Calculations on C9H13ClNO2P (space group P-1) with r2SCAN+rVV10 yield a distance to the convex hull of 168 meV/atom, an atomization energy per atom of 4.59 eV/atom and a crystallographic density D<sub>x</sub> of 1.45 g/cm3.